Computed values

When orthorhombic CsErZnTe<sub>3</sub> [#63] is calculated with BLYP, the unit-cell volume is 969.6 Å³, the number of atoms in the cell is 24 and the volume per atom is 40.40 Å³.
When rhombohedral Ba<sub>2</sub>BiNbO<sub>6</sub> [#148] is calculated with PBEsol, the unit-cell volume (hexagonal axes, Z = 3) is 465.1 Å³.
We ran r²SCAN on monoclinic CaIn(PO<sub>4</sub>)<sub>2</sub> [#12] and found that its unit-cell volume is 313.0 Å³ and its number of atoms in the cell is 24.
When tetragonal Cs<sub>2</sub>CuFeBr<sub>6</sub> [#139] is calculated with r²SCANh, the unit-cell volume (Z = 2) is 604.2 Å³.
We ran HSE06 on Sn3O4 [P21/c] and found that its unit-cell volume is 235.9 Å³, its number of formula units Z is 2 and its volume per atom is 16.85 Å³.
We ran MACE-MPA-0 (machine-learned potential) on KRb3Pd6Te8 [C2] and found that its unit-cell volume is 1142 Å³ and its number of formula units Z is 2.
We ran PET-OMat-S (machine-learned potential) on orthorhombic Pd<sub>3</sub>Sn [#59] and found that its unit-cell volume is 131.4 Å³ and its number of atoms in the cell is 8.
We ran rev-vdW-DF2 on tetragonal KAg<sub>2</sub>SbSe<sub>4</sub> [#121] and found that its unit-cell volume (16 atoms) is 454.5 Å³.
We ran PBE+U on zircon-type lutetium orthovanadate and found that its unit-cell volume (24 atoms) is 313.2 Å³.
We ran SevenNet-l3i5 (machine-learned potential) on monoclinic sodium hydrosulfide [#11] and found that its unit-cell volume (Z = 2) is 104.7 Å³.
When LaBiO2I2 [P4mm] is calculated with r²SCAN+rVV10, the unit-cell volume is 152.3 Å³, the number of formula units Z is 1 and the volume per atom is 25.39 Å³.
We ran r²SCAN+rVV10 on C17H12BrNO [P-1] and found that its unit-cell volume is 640.6 Å³ and its number of atoms in the cell is 64.